Simulation summary

LDA run on InSb5Se4Te5 [Cm, no. 8] (remark: doubtful: the gap is so narrow that the bands may be inverted) finished: average electron effective mass = 0.15 m_e